r2SCANh gives Ca16Ge15O46(CO2) (P-1) a magnetic moment of 0.00 μB/formula unit.
DFT-PBEsol predicts that La2CoIr5Rh4 (Immm) (remark: another spin order may be lower) has a magnetic moment of 1.48 μB/formula unit.
DFT (r2SCAN) predicts that PtV2O6 (C2/c) has a magnetic moment of 0.00 μB/formula unit.
DFT-PBEsol predicts that RuRhCo2Ni (Cm) (remark: another spin order may be lower) has a magnetic moment of 2.58 μB/formula unit.